| crystal | symmetry | method | remark | energy of mixing from AuCoF6 and AuFeF6 in the P-1 structure [meV/atom] |
|---|---|---|---|---|
| Au2FeCoF12 (gold iron cobalt fluoride) | P-1 | LDA+U | doubtful: it includes the strain energy of another functional's geometry | 1.057 |